Calculated properties

HSE06+D3(BJ) predicts that ScPS₄ (scandium thiophosphate) (P1̄, No. 2) has a unit cell volume of 248.5 Å³, a number of atoms in the cell of 12 and a volume per atom of 20.70 Å³. PET-OMAD-S (machine-learned potential) predicts that zircon-type ZrSiO₄ has a volume of the conventional unit cell (Z = 4) of 261.7 Å³. SCAN gives Ge₃C (P3m1, No. 156) a volume of the conventional unit cell (Z = 1) of 69.07 Å³. SevenNet-l3i5 (machine-learned potential) gives A15 Nb₃Ir a unit cell volume (Z = 2) of 139.2 Å³ and a volume per atom of 17.41 Å³. DFT-HSE06 gives SrGe₂Te₃ (P3̄m1, No. 164) a cell volume V (6 atoms) of 180.9 Å³. optB88-vdW gives Ba₃SrO₄ (Pm3̄m, No. 221) a conventional cell volume of 164.0 Å³ and a number of formula units Z of 1. DFT-r2SCAN gives Ho₆ReO₁₂ (R3̄, No. 148) a volume of the conventional unit cell (hexagonal axes) of 754.1 Å³, a number of atoms in the cell of 57 and a volume per atom of 13.23 Å³. DFT-r2SCAN gives SrRu₂S₅ (I4/mcm, No. 140) a unit-cell volume (Z = 4) of 605.8 Å³ and a volume per atom of 18.93 Å³. DFT-r2SCAN gives TiTa₂Mo (Pm3̄m, No. 221) a unit cell volume of 273.9 Å³ and a number of atoms in the cell of 16. PBE+U predicts that BaV₂O₅(SeO₃) (Pnma, No. 62) has a unit cell volume (Z = 4) of 717.1 Å³. DFT-PBEsol gives In3AlSb4 (Pm) a volume of the conventional unit cell of 264.8 Å³ and a number of atoms in the cell of 8. r2SCAN+D3(BJ) gives PtTe (R3̄m, No. 166) a unit cell volume (hexagonal axes, Z = 6) of 273.5 Å³. DFT-r2SCAN gives Cu₃Ni₃Te₈ (R3̄m, No. 166) a unit cell volume (hexagonal axes, 42 atoms) of 963.9 Å³ and a volume per atom of 22.95 Å³. optB88-vdW predicts that In₃B₂AsSb₄ (R3m, No. 160) has a volume of the conventional unit cell (hexagonal axes, Z = 3) of 844.3 Å³. B3PW91 gives Ca₂PtH₄ (I4/mmm, No. 139) a conventional cell volume (14 atoms) of 173.7 Å³. DFT-PBE gives Na3CO2I3 (C2/m) a unit cell volume of 549.9 Å³ and a number of formula units Z of 2. r2SCAN+rVV10 predicts that Rb(NH₃)₂Se (C2/c, No. 15) has a volume of the conventional unit cell (40 atoms) of 524.4 Å³. DFT-PBEsol gives BaCaZr2O6 (Fm-3m) a unit cell volume of 569.1 Å³, a number of formula units Z of 4 and a volume per atom of 14.23 Å³. EAM (force field) gives Zr₆FeAl₂ (P6̄2m, No. 189) (remark: doubtful: it relaxed to a cell whose proportions differ from the given one's by over 8%) a volume of the conventional unit cell (9 atoms) of 183.0 Å³. non-SCC DFTB (tight binding) predicts that SiC (silicon carbide) (P6₃/mmc, No. 194) has a unit cell volume of 46.02 Å³ and a number of atoms in the cell of 4. DFT-r2SCAN gives RhSn (P6/mmm, No. 191) a conventional cell volume (Z = 3) of 116.4 Å³ and a volume per atom of 19.40 Å³. r2SCAN+rVV10 gives CdGaSbS (Pca21) a conventional cell volume (Z = 4) of 425.1 Å³ and a volume per atom of 26.57 Å³. rVV10 gives HfTiSnS6 (Cm) a cell volume V (Z = 2) of 401.9 Å³. PET-OMat-S (machine-learned potential) gives Heusler TiRu2Ga (Fm-3m) a unit-cell volume of 227.6 Å³ and a number of formula units Z of 4.